{"compound": "hexagonal barium platinum zirconium oxide (Ba₃Pt₂ZrO₉)", "space_group": "P6₃/mmc, hexagonal", "system": "at 600 K", "method": "r2SCAN", "phonon frequency below which 50% of the heat is carried [cm⁻¹]": 57, "phonon frequency below which 90% of the heat is carried [cm⁻¹]": 296}
{"compound": "trigonal Lu₂O₂S", "space_group": "P-3m1, trigonal", "system": "at 300 K", "method": "r2SCAN", "phonon frequency below which 50% of the heat is carried [cm⁻¹]": 69, "phonon frequency below which 90% of the heat is carried [cm⁻¹]": 148}
{"compound": "hexagonal lithium barium phosphide (LiBaP)", "space_group": "P6₃/mmc, hexagonal", "system": "at 600 K", "method": "r2SCAN+rVV10", "phonon frequency below which 50% of the heat is carried [cm⁻¹]": 44, "phonon frequency below which 90% of the heat is carried [cm⁻¹]": 172}
{"compound": "NiAs-type AlP", "space_group": "P6₃/mmc, hexagonal", "system": "at 600 K", "method": "r2SCAN", "phonon frequency below which 50% of the heat is carried [cm⁻¹]": 147, "phonon frequency below which 90% of the heat is carried [cm⁻¹]": 284}
{"compound": "trigonal yttrium bismuth sulfide (Y₂Bi₄S₉)", "space_group": "P-3c1, trigonal", "system": "at 300 K", "method": "r2SCAN+rVV10", "phonon frequency below which 50% of the heat is carried [cm⁻¹]": 26, "phonon frequency below which 90% of the heat is carried [cm⁻¹]": 79}
{"compound": "Zr5Te4", "space_group": "I4/m", "system": "at 300 K", "method": "r2SCAN", "phonon frequency below which 50% of the heat is carried [cm⁻¹]": 46, "phonon frequency below which 90% of the heat is carried [cm⁻¹]": 116}
{"compound": "CaAl2Se4", "space_group": "Cccm", "system": "at 300 K", "method": "r2SCAN+rVV10", "phonon frequency below which 50% of the heat is carried [cm⁻¹]": 54, "phonon frequency below which 90% of the heat is carried [cm⁻¹]": 172}
{"compound": "Bi2Ge3Se6", "space_group": "R3m", "system": "at 300 K", "method": "r2SCAN+rVV10", "phonon frequency below which 50% of the heat is carried [cm⁻¹]": 50, "phonon frequency below which 90% of the heat is carried [cm⁻¹]": 91}
{"compound": "M-fergusonite TbNbO₄", "system": "at 600 K", "method": "r2SCAN", "phonon frequency below which 50% of the heat is carried [cm⁻¹]": 73, "phonon frequency below which 90% of the heat is carried [cm⁻¹]": 385}
{"compound": "tetragonal potassium magnesium tin telluride (K₂MgSnTe₄)", "space_group": "I-42m, tetragonal", "system": "at 300 K", "method": "r2SCAN+rVV10", "phonon frequency below which 50% of the heat is carried [cm⁻¹]": 31, "phonon frequency below which 90% of the heat is carried [cm⁻¹]": 81}
{"compound": "CaB6O10", "space_group": "P21/c", "system": "at 300 K", "method": "r2SCAN", "phonon frequency below which 50% of the heat is carried [cm⁻¹]": 62, "phonon frequency below which 90% of the heat is carried [cm⁻¹]": 536}
{"compound": "scheelite LuVO₄", "system": "at 600 K", "method": "r2SCAN", "phonon frequency below which 50% of the heat is carried [cm⁻¹]": 64, "phonon frequency below which 90% of the heat is carried [cm⁻¹]": 312}